ordered CaIn0.5Ga0.5N (P4mm)
functional: PET-OMat-S (machine-learned potential)
unit cell volume: 105.0 Å³
number of atoms in the cell: 6

HfZnGa2 (C2/m)
functional: PET-OMat-S (machine-learned potential)
unit cell volume (Z = 2): 133.7 Å³

Sr2AlO4 (I4/mmm)
functional: r²SCAN
unit cell volume (Z = 2): 179.4 Å³

ordered Sn0.75Si0.25 (P-4m2)
functional: PBEsol
unit cell volume (4 atoms): 122.8 Å³

AgCuBr3 (C2/c)
functional: r2SCAN+U+rVV10
unit cell volume: 1009 Å³
number of formula units Z: 8

TaSnSe4 (P2/m)
functional: r2SCAN+D3(BJ)
unit cell volume: 150.2 Å³
number of formula units Z: 1
volume per atom: 25.03 Å³

Ba3OS2 (P-3m1)
functional: r²SCAN
unit cell volume (Z = 1): 172.1 Å³
volume per atom: 28.68 Å³

Y2O3 (P2_1/m)
functional: MACE-MPA-0 (machine-learned potential)
unit cell volume: 281.6 Å³
number of formula units Z: 4
volume per atom: 14.08 Å³

USi3 (Pm-3m)
functional: r²SCAN
unit cell volume: 65.24 Å³
number of formula units Z: 1

ordered KTa0.5Nb0.5O3 (Amm2)
functional: LDA
unit cell volume (20 atoms): 380.6 Å³

Zr2Si (I4/mcm)
functional: PET-MAD-S 1.6 (machine-learned potential)
unit cell volume (Z = 4): 235.0 Å³

KNa2FeF6 (C2/m)
functional: r2SCAN+U
unit cell volume (20 atoms): 328.0 Å³